DFT results

Task: estimate the r2SCAN result for Gd₂PdSi₃ (P6/mmm).
Answer: unit-cell volume 238.1 Å³ and number of atoms in the cell 12

Q: What does PET-OMat-S (machine-learned potential) give for Ca2CdNiO6 (P4/mmm)?
A: The unit-cell volume is 129.3 Å³, the number of atoms in the cell is 10 and the volume per atom is 12.93 Å³.

Q: What does MACE-MPA-0 (machine-learned potential) give for AgRu (P6̄m2)?
A: The unit-cell volume (Z = 1) is 31.41 Å³.

Q: What does HSE06 give for BiNiO(AsO4) (P-1)?
A: The unit-cell volume (16 atoms) is 211.0 Å³.

Q: What does LDA give for Pb₃GeSe₄ (P4/mmm)?
A: The unit-cell volume (8 atoms) is 205.3 Å³ and the volume per atom is 25.66 Å³.

Task: estimate the LDA result for IrPt (R3̄m).
Answer: unit-cell volume (hexagonal axes, 6 atoms) 85.73 Å³

Q: What does PET-OMat-S (machine-learned potential) give for ordered Sc₀.₂₅Ga₀.₂₅Al₀.₅N (P4̄2m)?
A: The unit-cell volume is 95.26 Å³, the number of atoms in the cell is 8 and the volume per atom is 11.91 Å³.

Q: What does r2SCAN give for ZnCN2 (R-3m)?
A: The unit-cell volume (hexagonal axes) is 127.5 Å³ and the number of atoms in the cell is 12.

Task: estimate the PBEsol result for SrScF₅ (P1̄).
Answer: unit-cell volume (7 atoms) 105.8 Å³

Q: What does SOGGA give for YScO₃ (yttrium scandate) (R3c)?
A: The unit-cell volume (hexagonal axes, 30 atoms) is 377.9 Å³.

Q: What does LDA give for LaScNi₂Sn₂ (P3̄m1)?
A: The unit-cell volume is 118.5 Å³ and the number of atoms in the cell is 6.

Task: estimate the MACE-MPA-0 (machine-learned potential) result for Y3AsO6 (R-3).
Answer: unit-cell volume (hexagonal axes) 888.3 Å³, number of atoms in the cell 60 and volume per atom 14.81 Å³

Q: What does r2SCAN give for SrAg (Pnma)?
A: The unit-cell volume is 505.8 Å³, the number of atoms in the cell is 16 and the volume per atom is 31.61 Å³.

Task: estimate the PBEsol result for Fe₄AlSi₃ (P4/mmm).
Answer: unit-cell volume (8 atoms) 83.31 Å³

Task: estimate the SevenNet-l3i5 (machine-learned potential) result for Cu3ZnTe4 (P-43m).
Answer: unit-cell volume (Z = 1) 194.2 Å³

Task: estimate the r2SCAN result for Zn3BPO7 (Cm).
Answer: unit-cell volume (48 atoms) 527.0 Å³ and volume per atom 10.98 Å³

Task: estimate the SevenNet-0 (machine-learned potential) result for NaAl₂TaO₆ (R3̄).
Answer: unit-cell volume (hexagonal axes) 340.3 Å³ and number of atoms in the cell 30

Q: What does PET-OMat-S (machine-learned potential) give for BaSrZnP₂ (Cmc2₁)?
A: The unit-cell volume is 549.3 Å³, the number of atoms in the cell is 20 and the volume per atom is 27.47 Å³.

Q: What does r2SCAN give for BaSn2O3 (Cmcm)?
A: The unit-cell volume is 499.7 Å³ and the number of formula units Z is 4.

Q: What does PET-OMat-S+D3(BJ) (machine-learned potential) give for HfZrS₄ (P1̄)?
A: The unit-cell volume is 519.9 Å³ and the number of formula units Z is 4.

Q: What does r2SCAN give for Ti₂MoGa₃ (Cmmm)?
A: The unit-cell volume (Z = 2) is 184.8 Å³ and the volume per atom is 15.40 Å³.

Q: What does r2SCAN give for Mg₂Al₃CrS₈ (R3̄m)?
A: The unit-cell volume (hexagonal axes, Z = 3) is 790.0 Å³.

Task: estimate the PBEsol result for Ti₃Cu₂ (I4/mmm).
Answer: unit-cell volume 143.6 Å³ and number of formula units Z 2

Task: estimate the LDA result for ordered TlGaS₀.₇₅Se₁.₂₅ (P3m1).
Answer: unit-cell volume 401.5 Å³ and number of atoms in the cell 16